PBEsol+DMFT at 600 K gives V2Br5Cl in Fdd2 (double counting: following, kelvin: 600) a magnetic-ion contribution to the states at the poorer edge of that gap of 81 %.

PBEsol+DMFT at 600 K gives K₆Te₄Ti in P6₃mc (double counting: following, kelvin: 600) a magnetic-ion contribution to the states at the poorer edge of that gap of 63 %.

PBEsol+DMFT at 600 K predicts that FeNa₂Po₂ in Ibam (double counting: following, kelvin: 600) has a magnetic-ion contribution to the states at the poorer edge of that gap of 0.0 %.

PBEsol+DMFT at 600 K gives CrMoO₄ in I4₁md (double counting: following, kelvin: 600) a magnetic-ion contribution to the states at the poorer edge of that gap of 76 %.

PBEsol+DMFT at 600 K gives Ba2CoMnO6 in P2/c a magnetic-ion contribution to the states at the poorer edge of that gap of 0.0 %.